At the r²SCAN+D4 level, H$_{2}$O$_{2}$Yb (space group P$\bar{3}$m1) shows a unit cell volume of 55.50 Å³ and a number of atoms in the cell of 5.
At the PBE+D3(BJ) level, BaSSe (space group Cc) shows a conventional cell volume (12 atoms) of 377.8 Å³.
According to r²SCAN+rVV10, BaCd$_{2}$Sb$_{2}$ (space group P$\bar{3}$m1) has a unit cell volume of 160.6 Å³ and a number of atoms in the cell of 5.
At the optB88-vdW level, Co$_{2}$Ge$_{2}$Sr (space group I4/mmm) shows a unit-cell volume (Z = 2) of 177.3 Å³.
At the r²SCAN+U level, InTiF4 (space group P21/c) shows a unit cell volume of 405.4 Å³, a number of atoms in the cell of 24 and a volume per atom of 16.89 Å³.
At the DFT-PBEsol level, Ni$_{3}$Sb$_{4}$Zr$_{3}$ (space group I$\bar{4}$3d) shows a unit cell volume of 732.4 Å³ and a number of formula units Z of 4.
According to DFT (r2SCAN), N$_{4}$NaTi$_{3}$ (space group Cmmm) has a conventional cell volume of 157.3 Å³, a number of formula units Z of 2 and a volume per atom of 9.830 Å³.
According to DFT (r2SCAN), Cu$_{2}$HgS$_{2}$Se$_{2}$Sn (space group P1) has a cell volume of 367.3 Å³, a number of atoms in the cell of 16 and a volume per atom of 22.96 Å³.
According to DFT-PBEsol, AlCo$_{2}$Ni (space group I4/mmm) has a cell volume of 87.51 Å³ and a number of atoms in the cell of 8.
At the SevenNet-0 (machine-learned potential) level, CuSn (space group P6/mmm) shows a volume of the unit cell (Z = 3) of 117.1 Å³.
At the DFT (r2SCAN) level, Ir$_{2}$Sn$_{3}$ (space group C2/c) shows a volume of the conventional unit cell of 435.2 Å³, a number of formula units Z of 4 and a volume per atom of 21.76 Å³.
According to SevenNet-l3i5 (machine-learned potential), Ga$_{3}$Mg$_{2}$Os (space group R$\bar{3}$m) has a unit cell volume (hexagonal axes) of 302.4 Å³, a number of atoms in the cell of 18 and a volume per atom of 16.80 Å³.
According to DFT (r2SCAN), AlB2-type B$_{2}$Cr has a cell volume of 23.46 Å³, a number of atoms in the cell of 3 and a volume per atom of 7.820 Å³.
According to hybrid DFT (HSE06), As$_{4}$Cd$_{2}$GeSi (space group I$\bar{4}$2m) has a volume of the conventional unit cell of 395.6 Å³ and a number of formula units Z of 2.
At the DFT (r2SCAN) level, Mo$_{2}$N$_{4}$NbZr (space group P4/mmm) shows a cell volume (Z = 1) of 85.95 Å³.
According to r²SCAN+U, KFe3TiO7 (space group P312) has a volume of the unit cell of 159.8 Å³ and a number of atoms in the cell of 12.